BaO₁₂Sr₃Ti₄ (No. 107)
functional: Boltzmann equation in the hybrid HSE06
maximum-to-minimum directional phonon thermal conductivity ratio at 300 K from HSE06: 1.59
lowest principal lattice thermal conductivity κ_lat at T = 300 K with the HSE06 hybrid functional: 2.94 W m-1 K-1
mean fractional phonon linewidth ⟨Γ/ω⟩ at T = 300 K from HSE06: 6.1 %
direction-averaged lattice thermal conductivity κ_lat at 300 K from the HSE06 phonon BTE: 4.10 W m-1 K-1